Calculated properties

Task: estimate the r2SCAN meta-GGA result for Ca2H5Ir (#107).
Answer: total spin moment per formula unit 0.00 μB

Q: What does HSE12 give for MnSn2Te4 (#12) (remark: other calculations of this phase find no net moment)?
A: The total magnetic moment is 4.04 μB/formula unit.

Q: What does r²SCAN+rVV10 give for GaLaN2 (#122)?
A: The net moment is 0.00 μB/formula unit.

Task: estimate the r²SCAN+U result for CrO6SbSn (#102).
Answer: magnetic moment 0.00 μB/formula unit

Task: estimate the r2SCAN meta-GGA result for Mn2O9Ru2Sr (#63) (remark: another spin order may be lower).
Answer: net magnetic moment 13.37 μB/formula unit

Task: estimate the r²SCAN+U result for Al2CrNiO6 (#1).
Answer: total magnetic moment per formula unit 0.00 μB

Q: What does WC give for AgBr6Fr2Mo (#225) (remark: another spin order may be lower)?
A: The total spin moment is 3.0 μB/formula unit.

Task: estimate the DFT (PBE) result for F6GaK2Na (#225).
Answer: magnetic moment per formula unit 0.00 μB

Q: What does r2SCAN meta-GGA give for zinc tin phosphide (ZnSnP2) (#115)?
A: The magnetic moment per formula unit is 0.00 μB.

Q: What does r²SCAN+rVV10 give for AlC3FNSi3 (#164)?
A: The magnetic moment is 0.00 μB per formula unit.

Task: estimate the r²SCAN+rVV10 result for half-Heusler BiLaPd.
Answer: net moment 0.00 μB/formula unit

Task: estimate the revPBE result for Co2Cu2NiRu3 (#21) (remark: another spin order may be lower).
Answer: total magnetic moment per formula unit 2.97 μB

Task: estimate the SCAN result for Ge2MnO5 (#2) (remark: not the ground state).
Answer: magnetic moment 5.00 μB/formula unit

Q: What does r2SCAN meta-GGA give for BaZnP2O7 (C2)?
A: The magnetic moment is 0.00 μB per formula unit.

Task: estimate the DFT (PBEsol) result for AlCo2Fe (#225).
Answer: net moment 4.94 μB/formula unit

Task: estimate the r2SCAN meta-GGA result for N6Re2WZr (#146).
Answer: net moment m per formula unit 0.00 μ_B

Q: What does r2SCAN meta-GGA give for GaMg2Zn3 (#194)?
A: The magnetic moment per formula unit is 0.00 μB.

Task: estimate the r2SCAN meta-GGA result for CaGeSc (#139).
Answer: total magnetic moment per formula unit 0.00 μB

Task: estimate the DFT (PBE) result for AgTcZr2 (#123).
Answer: magnetic moment per formula unit 0.00 μB

Task: estimate the DFT (PBEsol) result for Mn3Se4 (#227).
Answer: total magnetic moment 3.02 μB per formula unit

Q: What does r²SCAN+rVV10 give for Br8KNaPu2 (#10)?
A: The total moment μ_tot is 0.00 μB per formula unit.

Task: estimate the r²SCAN+U+rVV10 result for FeO4RbSi (#4).
Answer: total magnetic moment per formula unit 0.00 μB

Q: What does r2SCAN meta-GGA give for GeHfIr3RhSb3Ti3 (#160) (remark: the magnetic order is undecided)?
A: The magnetic moment per formula unit is 0.00 μB.

Q: What does r2SCAN meta-GGA give for Li4Np3PdS8 (#12)?
A: The total spin moment is 3.25 μB/formula unit.

Task: estimate the HSE06 hybrid DFT result for Bi2WO6 (C2/m).
Answer: total magnetic moment 0.00 μB/formula unit

Task: estimate the r²SCAN+rVV10 result for Ni2TlGe2 (I4/mmm).
Answer: net magnetic moment 0.00 μB/formula unit

Q: What does r2SCAN meta-GGA give for TlIrSe2 (R-3m)?
A: The magnetic moment is 0.00 μB per formula unit.

Task: estimate the r²SCAN+rVV10 result for Cu3P2V (#26).
Answer: magnetic moment per formula unit 0.00 μB

Task: estimate the r2SCAN meta-GGA result for HgCdTe2 (P213).
Answer: magnetic moment per formula unit 0.00 μB

Q: What does r2SCAN meta-GGA give for Hg3SeS2 (C2)?
A: The magnetic moment is 0.00 μB per formula unit.

Task: estimate the r²SCAN+rVV10 result for S2ScSn (#166).
Answer: magnetic moment per formula unit 0.00 μB

Q: What does r2SCAN meta-GGA give for O6Rb2TeTi (#225)?
A: The total spin moment is 0.00 μB/formula unit.